First-principles data

MACE-MPA-0 (machine-learned potential) run on AuSn2Sb3 (Cm, monoclinic) finished: formation energy = 0.0 eV per atom
r2SCAN+rVV10 run on RbAgZrTe3 (P21/m, monoclinic) finished: mean electron effective mass = 0.66 electron masses
r2SCAN run on Z-phase TaCrN, ε_biax = -0.5% in the (100) plane finished: lowest optical phonon at the zone centre (negative if imaginary) = 111.9 cm⁻¹
r2SCAN+rVV10 shifted to the HSE06 gap run on Tl2POF5 (I4mm, tetragonal) finished: refractive index at long wavelengths = 1.73, electronic permittivity = 2.98, refractive index at 589 nm = 1.76, birefringence at long wavelengths = 0.046, birefringence at 589 nm = 0.055, Abbe number = 35
r2SCAN run on V2FeNi9 (P4/mmm, tetragonal) finished: interband ε2 (0.5 eV) = 56, interband ε2 (0.75 eV) = 53, interband ε2 (1 eV) = 57, interband ε2 (1.25 eV) = 64, interband ε2 (1.5 eV) = 56, interband ε2 (2 eV) = 45
r2SCAN run on LaMgNiSn2 (P4/nmm) finished: interband ε2 (0.5 eV) = 33, interband ε2 (0.75 eV) = 25, interband ε2 (1 eV) = 21, interband ε2 (1.25 eV) = 21, interband ε2 (1.5 eV) = 21, interband ε2 (2 eV) = 20
r2SCAN run on MgCo2Si (P4/mmm, tetragonal) finished: plasma frequency = 4.04 eV, rms Fermi velocity = 5.69 ×10⁵ m/s, resistivity times mean free path = 19.3 ×10⁻¹⁶ Ω m², lowest plasma frequency = 3.88 eV, highest plasma frequency = 4.11 eV, resistivity times mean free path along best axis = 18.6 ×10⁻¹⁶ Ω m²
SevenNet-l3i5 (machine-learned potential) run on LaScS2 (R-3m) (remark: without LO-TO splitting) finished: highest zone-center phonon frequency = 307 cm⁻¹
r2SCAN run on MgAu2Zn2Ga2 (C2/m) finished: absorption of a small sphere in water (400 to 700 nm) = 10 μm²/μm³, absorption of a small sphere in water (700 to 1350 nm) = 4.9 μm²/μm³
r2SCAN run on Mo2Pb3Sb (Fmm2, orthorhombic), using the Mo2Sn3Sb cell parameters (remark: without LO-TO splitting) finished: highest zone-center phonon frequency = 223 cm⁻¹
r2SCAN + SOC run on CsNb(PO4)2 (C2/m, monoclinic), holes (remark: The holes are so heavy that they may hop rather than move in bands, which the calculation assumes) finished: highest power factor over relaxation time (300 K) = 7.8 ×10¹⁰ W/(m K² s), highest power factor over relaxation time (600 K) = 9.8 ×10¹⁰ W/(m K² s), highest power factor over relaxation time (900 K) = 11 ×10¹⁰ W/(m K² s)
r2SCAN + SOC run on BaSn(PO4)2 (C2/m), electrons finished: Seebeck coefficient at 900 K (doping 1e+18 per cm³) = -594 μV/K, Seebeck coefficient at 900 K (doping 1e+19 per cm³) = -397 μV/K, Seebeck coefficient at 900 K (doping 1e+20 per cm³) = -210 μV/K, Seebeck coefficient at 900 K (doping 1e+21 per cm³) = -83 μV/K
r2SCAN+rVV10 run on C6H18ClN3O7S (P31c, trigonal) finished: bulk modulus = 32 GPa
r2SCAN run on Y2MnRh4P3 (P-4m2, tetragonal) finished: nearest neighbours (Rh–P) = 2.27 Å, nearest neighbours (Mn–Rh) = 2.41 Å, nearest neighbours (Y–P) = 3.04 Å
GW (G₀W₀@HSE06) run on CaTlInBrCl3 (Cm) finished: calculated band gap = 5.1 eV
MS-PBEl run on Hf4O (Pm-3m, cubic) finished: volume = 18 Å³ per atom
r2SCAN+rVV10 run on SrSn2As2 (R-3m, rhombohedral) finished: highest mode slope = 2.8 cm-1/GPa, highest mode Gruneisen parameter = 0.67, least Gruneisen parameter of modes from 50 cm-1 = 0.67, bulk modulus = 47 GPa
r2SCAN+U and HSE06 run on MnIn2TiO6 (R3, rhombohedral) finished: largest longitudinal e = 1.53 C/m², largest longitudinal d = 9.5 pC/N, largest shear d = 17.8 pC/N, size of hydrostatic d = 7.0 pC/N, largest longitudinal g = 54.8 mV m/N, largest thickness coupling k2 = 5.9 %
r2SCAN run on Ca2Pt3AuGe4 (P-4m2, tetragonal) (remark: metallic, and in good metals electrons carry most of the heat) finished: bulk over shear modulus = 4.57, longitudinal sound speed = 3.83 km/s, transverse sound speed = 1.57 km/s, mean sound speed = 1.78 km/s, Debye temperature = 198 K, minimum lattice thermal conductivity = 0.54 W/(m K)
r2SCAN run on La2Cu4Zn5 (Fmmm, orthorhombic) finished: volume = 18 Å³ per atom
r2SCAN run on ferroelectric orthorhombic HfO2, substitutional Al on the Hf site paired with substitutional Si on the Hf site finished: transition level above valence band (0/-1) = 0.34 eV, transition level above valence band (-1/-3) = 4.39 eV
HSE06 run on PbLa2S4 (I-42d, tetragonal) finished: calculated band gap = 2.8 eV
r2SCAN+rVV10 run on CaN2I2 (C2/m) finished: energy above hull = 13 meV/atom, cohesive energy = 4.06 eV/atom, density = 3.16 g/cm³, formation energy with spin-orbit coupling = -1.103 eV/atom
PBEsol run on CsScS2 (P63/mmc, hexagonal), at a pressure of 1.5 GPa finished: volume = 24 Å³ per atom